{"formula": "CaSbTe", "sg": "P4/nmm, No. 129", "xc": "r²SCAN", "volume of the conventional unit cell (6 atoms) [Å³]": 211.0}